First-principles data

## Cd₄STeSe₂ [Pc]
SevenNet-l3i5 (machine-learned potential) results
conventional cell volume (16 atoms): 486.5 Å³
volume per atom: 30.41 Å³

## TaNiSi [F4̄3m]
DFT-HSE06 results
unit cell volume: 177.5 Å³
number of atoms in the cell: 12
volume per atom: 14.79 Å³

## Al6SbAs5 [P31m]
DFT-PBEsol results
cell volume (12 atoms): 286.5 Å³

## ZrBe [Pm3̄m]
DFT-r2SCAN results
unit-cell volume (Z = 1): 31.64 Å³

## Ag2CdGeSe3Te [Cm]
DFT-PBEsol results
unit cell volume (16 atoms): 431.4 Å³

## LiIBr₂ [P6₃/mmc]
DFT-r2SCAN results
unit cell volume: 250.4 Å³
number of atoms in the cell: 8

## bcc Rb
DFT-PBEsol results
cell volume V: 172.7 Å³
number of atoms in the cell: 2

## CuAl₄GaO₈ [R3m]
DFT-r2SCAN results
unit cell volume (hexagonal axes, 42 atoms): 395.8 Å³
volume per atom: 9.424 Å³

## WRu₂In [P4/mmm]
r²SCAN+D3(BJ)-ATM+SOC results
cell volume (4 atoms): 62.48 Å³
volume per atom: 15.62 Å³

## Mn5Si3-type Zr5Si3 [P63/mcm]
rev-vdW-DF2 results
conventional cell volume (16 atoms): 305.6 Å³

## Cd4HgS4Te [Imm2]
DFT-PBEsol results
conventional cell volume (20 atoms): 530.8 Å³

## Ba₃Ca₃AlBiO₂ [P4̄m2]
SevenNet-0 (machine-learned potential) results
cell volume V: 286.7 Å³
number of atoms in the cell: 10

## perovskite SrCoO₃
DFT-r2SCAN results
unit-cell volume: 55.00 Å³
number of atoms in the cell: 5

## 1T-NbSe₂
r²SCAN+D3(BJ) results
unit-cell volume (Z = 1): 65.46 Å³
volume per atom: 21.82 Å³

## BeCdSi2P4 [I-4]
PET-OMat-S (machine-learned potential) results
unit cell volume (16 atoms): 306.8 Å³

## Ba₂PtTiO₆ [Fm3̄m]
r²SCAN+U results
cell volume: 516.0 Å³
number of formula units Z: 4

## triclinic WO₃ [P1̄]
r²SCAN+rVV10 results
unit cell volume (32 atoms): 409.3 Å³
volume per atom: 12.79 Å³

## Na3Ba2NpS6 [C2/m]
r²SCAN+rVV10 results
unit cell volume: 631.2 Å³
number of formula units Z: 2
volume per atom: 26.30 Å³

## Ce₂Br₃Cl₂ [C2/m]
r²SCAN+U results
unit cell volume (14 atoms): 428.4 Å³

## CaYO₂ [P4/mmm]
DFT-PBEsol results
volume of the conventional unit cell (Z = 1): 53.44 Å³

## SrZn₁₅Si₈O₃₂ [P1]
r²SCANh results
unit-cell volume (Z = 1): 707.3 Å³
volume per atom: 12.63 Å³

## LiCaPuCl6 [P-31c]
r²SCAN+rVV10 results
volume of the unit cell: 461.3 Å³
number of atoms in the cell: 18
volume per atom: 25.63 Å³

## calcite-type FeBO₃
DFT-r2SCAN results
unit cell volume (hexagonal axes, 30 atoms): 267.6 Å³
volume per atom: 8.919 Å³

## Heusler Rh₂MnSi
PET-OMat-S (machine-learned potential) results
unit cell volume (16 atoms): 213.4 Å³

## pyrite-type SiP₂ [Pa3̄]
DFT-PBE results
conventional cell volume: 189.5 Å³
number of atoms in the cell: 12
volume per atom: 15.79 Å³

## Ta₃TiSi₈ [C222]
DFT-r2SCAN results
cell volume V: 344.9 Å³
number of atoms in the cell: 24

## RuRhAl₂ [Fm3̄m]
DFT-PBE results
cell volume V (16 atoms): 217.0 Å³
volume per atom: 13.56 Å³

## WMo [C2/m]
PET-MAD-S 1.6 (machine-learned potential) results
volume of the conventional unit cell: 254.2 Å³
number of formula units Z: 8

## MgZr₆Bi [Amm2]
DFT-r2SCAN results
cell volume V: 369.8 Å³
number of atoms in the cell: 16
volume per atom: 23.11 Å³

## Mg₃SnN [Pm3̄m]
DFT-r2SCAN results
unit-cell volume: 82.85 Å³
number of formula units Z: 1

## C₁₀H₂₂Br₂N₂ [C2/c]
r²SCAN+rVV10 results
unit cell volume: 1316 Å³
number of atoms in the cell: 144

## Fe₂Am₂O₃Se₂ [I4/mmm]
DFT-r2SCAN results
unit-cell volume (18 atoms): 297.7 Å³